Simulation summary

HSE gives NaAgF3 (P2_1/c, monoclinic) a computed E_g^dir of 2.71 eV.

r²SCAN+U+rVV10 predicts that VHBr4 (C2/c, monoclinic) has a computed E_g^dir of 1.25 eV.